Within r2SCAN meta-GGA, Pt₃Li₄O₈ (R3̄m, no. 166) is found to have a unit cell volume (hexagonal axes) of 475.7 Å³ and a number of formula units Z of 3.